r²SCAN+D3(BJ) run on VSc3O4Br4 (No. 42) finished: maximum distance from V to its first-shell neighbors = 2.140 Å